## CH5ClNO3PZn in P21/c, No. 14
r2SCAN+rVV10 results
mh* along a: 3.8 m_0
out-of-plane hole effective mass (⊥ ab): 33 m_0

## CsAs4O6I in P6/mmm
r2SCAN+rVV10 results
m* of holes parallel to the (001) plane: 0.66 m_0

## SrAs2S4 in P1, No. 1
r2SCAN+rVV10 results
mh* at 15° from [110]: 0.90 m_0
effective mass of holes at 10° to the ab-plane normal: 3.3 m_0
mh* at 19° from [1−10]: 5.0 m_0

## Bi3AsS3 in P21/m, No. 11
r2SCAN+rVV10 results
effective hole mass parallel to b: 0.091 m_0
mh* along a: 0.17 m_0
out-of-plane hole effective mass (⊥ ab): 1.1 m_0